DFT results

r2SCAN gives Fe4Ni5 (P4/mmm) a theoretical density of 8.57 g/cm^3, an energy relative to competing phases of 0 meV/atom, a crystal binding energy relative to isolated atoms of 4.77 eV/atom and a DOS at the Fermi level of 0.50 per eV per atom.
r2SCAN gives Nb8W2Mo (C2/m, No. 12) a V_zz at the W nucleus of -1.26 ×10²¹ V/m² and an electric field gradient asymmetry η at the tungsten nucleus of 0.16.